crystal & space group & theory & result \\
\hline
AgF$_{6}$Si & P$\bar{1}$, no. 2 & r2SCAN meta-GGA & μ_Ag 0.62 μB \\
Ag2MnInSe4 & I-4 & r2SCAN+rVV10 & μ_Mn 4.01 μB; μ_Se -0.07 μB \\